HSE12s predicts that Ir<sub>8</sub>Mg<sub>5</sub>CdSi<sub>2</sub> in Amm2 has a volume of the conventional unit cell of 449.9 Å³ and a number of formula units Z of 2.
PBEsol predicts that LiCr<sub>2</sub>B<sub>6</sub> in P6/mmm has a unit cell volume of 66.87 Å³ and a number of formula units Z of 1.